First-principles data

CdInGaSiO6 in R3, no. 146 was studied in HLE16, where its mean electronic relative permittivity equals 3.640 and its long-wavelength refractive index (mean over directions) equals 1.908.

SrS2 in C2/c (on the lattice of CaS2) was studied in r²SCAN, where its mean electronic relative permittivity equals 5.706 and its long-wavelength refractive index (mean over directions) equals 2.389.

Sc2LaBiO6 in Cc, no. 9 was studied in GGA-PBEsol, where its mean electronic relative permittivity equals 5.541 and its long-wavelength refractive index (mean over directions) equals 2.354.

Cs2TlInTe2 in Pm, no. 6 ((1,1) superlattice) was studied in AM05, where its mean electronic relative permittivity equals 6.971 and its long-wavelength refractive index (mean over directions) equals 2.640.

Within GGA-PBEsol, Rb3K3Hg3Te2Se in Imm2, no. 44 (2 GPa) is found to have a mean electronic relative permittivity of 7.178 and a long-wavelength refractive index (mean over directions) of 2.679.

Within GGA-PBEsol, Li2MgZnH6 in R3, no. 146 is found to have a mean electronic relative permittivity of 5.082, a long-wavelength refractive index (mean over directions) of 2.254 and a birefringence (extraordinary less ordinary index) of 0.039.

Within HLE16, FrCsAgInCl6 in F-43m, no. 216 is found to have a mean electronic relative permittivity of 2.729, a long-wavelength refractive index (mean over directions) of 1.652 and a birefringence (extraordinary less ordinary index) of 0.000.

Li4AgAu3S4 in C2/m, no. 12 was studied in EV93, where its mean electronic relative permittivity equals 5.617 and its long-wavelength refractive index (mean over directions) equals 2.370.

Within r²SCAN, ordered Sr0.75Ca0.25S in Cmmm, no. 65 is found to have a mean electronic relative permittivity of 4.354 and a long-wavelength refractive index (mean over directions) of 2.087.

Within r2SCAN+D3(BJ)-ATM, Ag2Al2SSe3 in C2, no. 5 is found to have a mean electronic relative permittivity of 5.898 and a long-wavelength refractive index (mean over directions) of 2.429.

Na4Ag2BrCl5 in Cmmm, no. 65 was studied in GGA-PBEsol, where its mean electronic relative permittivity equals 3.559 and its long-wavelength refractive index (mean over directions) equals 1.886.

Within r2SCAN+D3(BJ), BaNb2O6 in C2/m, no. 12 is found to have a mean electronic relative permittivity of 3.912 and a long-wavelength refractive index (mean over directions) of 1.978.

AgAuIn2Te4 in Fmm2, no. 42 was studied in r²SCAN, where its mean electronic relative permittivity equals 7.745 and its long-wavelength refractive index (mean over directions) equals 2.783.